Computed values

1. YCuS2 [P212121], (011) surface, ending in Cu over S: DFT (r2SCAN) theoretical gap at face 0.95 eV
2. Gd4GeO8 [No. 62], (100) slab, terminated by 2 O over Gd and Ge: DFT (r2SCAN) theoretical gap at face 3.84 eV
3. RbTiBr3 [No. 2], (010) slab, terminated by RbBr over 2 Br: r2SCAN+U+rVV10 theoretical gap at face 2.16 eV
4. Rb3Mn2Cl7 [No. 139], (101) slab, terminated by a half-occupied layer of Cl over MnCl, Cl and Rb: r2SCAN+U+rVV10 theoretical gap at face 4.35 eV